formula & space group & system & theory & remark & result \\
\hline
Co$_{2}$FeAl(110) (Fm-3m)/silicon nitride (10-10) (P31c) stack & - & - & r2SCAN+rVV10 with HSE06 band edges & this method failed a lab check: a barrier's change between two metals on one substrate & electron barrier 3.76 eV; hole barrier 2.38 eV \\
full-Heusler Fe$_{2}$TiSi & - & on the lattice of TiFe2Ge & DFT-PBEsol & - & magnetic moment 0.00 μB per atom \\
SnRb$_{2}$I$_{2}$Cl$_{2}$ & No. 139 & - & r2SCAN+rVV10 & - & quadrupole coupling size (Cl) 18.6 MHz; highest NQR line (Cl) 9.41 MHz \\
amorphous Ge26Si7Se67 & - & - & DFT-HSE06 & a learned potential made the glass & calculated gap without tail states 2.376 eV \\
YBO$_{2}$Te(110) & No. 36 & top layer Te, then Y & DFT-r2SCAN & - & surface energy 0.37 J/m² \\
CrHfCN & Cm & Mn substituting for Cr, 1 in 8 & DFT-PBEsol & - & substitution energy 0.48 eV \\
GaNi$_{8}$Ca$_{3}$ & No. 160 & at 5 GPa & PET-OMat-S (machine-learned potential) & - & volume 13.9 Å³ per atom \\
FeMnLi$_{3}$O$_{6}$ & No. 5 & - & r2SCAN+U & - & nearest neighbours (Fe–O) 1.85 Å; nearest neighbours (Mn–O) 1.88 Å; nearest neighbours (Li–O) 1.97 Å \\
Cr$_{2}$MnO$_{8}$ & - & neutral manganese-on-chromium antisite in a sheet, 33-atom cell & HSE12 & - & ionization energy 9.44 eV \\
AlCrMg$_{14}$ & No. 187 & - & DFT-r2SCAN & - & electrons per atom (filled shells, Cr 3d) 5.2; band centre from the Fermi level (filled shells, Cr 3d) -1.94 eV; electrons per atom (filled shells, Al 3p) 3.6; band centre from the Fermi level (filled shells, Al 3p) -2.60 eV \\
rhombohedral Ce$_2$CoRu$_3$ & #166 & - & DFT-r2SCAN & - & calculated band gap 0.00 eV \\
AgZnF3 & R-3c & holes & r2SCAN + SOC & The holes are so heavy that they may hop rather than move in bands, which the calculation assumes & highest power factor over relaxation time (300 K) 16 ×10¹⁰ W/(m K² s); highest power factor over relaxation time (600 K) 14 ×10¹⁰ W/(m K² s); highest power factor over relaxation time (900 K) 13 ×10¹⁰ W/(m K² s) \\
Bi$_{4}$Pd$_{3}$CoSc$_{4}$(100) & No. 215 & - & r2SCAN+rVV10 & - & surface energy 1.28 J/m² \\
CuRuZr$_{4}$ & No. 65 & - & DFT-r2SCAN & - & absorption of a small sphere in water (400 to 700 nm) 13 μm²/μm³; absorption of a small sphere in water (700 to 1350 nm) 3.8 μm²/μm³ \\
FeGaAlSe4 & I-4 & - & DFT-r2SCAN & - & bulk modulus 42 GPa \\
MoBaON$_{2}$ & No. 20 & - & DFT-r2SCAN & - & mean Bader charge (Ba) 1.55 e; mean Bader charge (Mo) 2.36 e; mean Bader charge (O) -1.27 e; mean Bader charge (N) -1.32 e \\